crystal  space group  theory  result
Na2HfCl4Br2  I4/m  optB88-vdW  unit-cell volume 495.1 Å³; number of formula units Z 2
Na2WO4  I-42m  DFT (PBEsol)  unit-cell volume (Z = 2) 266.6 Å³
Si2GeO6  C2  SevenNet-l3i5 (machine-learned potential)  unit-cell volume 245.7 Å³; number of formula units Z 2; volume per atom 13.65 Å³
PdPtNi6  Pmm2  PET-OMat-S (machine-learned potential)  unit-cell volume (Z = 1) 96.59 Å³
BeZnS2  P-4m2  mBEEF  unit-cell volume 67.74 Å³; number of atoms in the cell 4
In2PAs  Pm  PET-MAD-S 1.6 (machine-learned potential)  unit-cell volume 324.3 Å³; number of formula units Z 3; volume per atom 27.03 Å³
LaIr3  R-3m  vdW-DF3-opt2  unit-cell volume (hexagonal axes, 36 atoms) 664.6 Å³
Hf2TiN3  P-3m1  PET-OMAD-S (machine-learned potential)  unit-cell volume (Z = 1) 64.25 Å³